The (001) surface of W2Al (P42/mnm) was studied in BEEF-vdW, on RPBE's structures, where its H adsorption energy (BEEF-vdW) equals -0.63 eV.